DFT results

MgCd2P2 [P-3m1], carriers: electrons
functional: full matrix elements in PBEsol, on HSE06's bands
electron mobility calculated with full electron–phonon matrix elements: 390 cm² V⁻¹ s⁻¹

Cs2HgO2 [I4/mmm], carriers: electrons
functional: full matrix elements in PBEsol, on HSE06's bands
electron mobility calculated with full electron–phonon matrix elements: 7 cm² V⁻¹ s⁻¹

CsInO2 [R-3m], carriers: electrons
functional: full matrix elements in PBEsol, on HSE06's bands
electron mobility calculated with full electron–phonon matrix elements: 140 cm² V⁻¹ s⁻¹